DFT results

YMg2AgAu4 [R-3m] / r²SCAN / ⟨ε2^inter⟩ (800–2500 nm): 42
Cs4H5Se3O16As [P2_1, no. 4] / HSE / calculated E_gap: 5.85 eV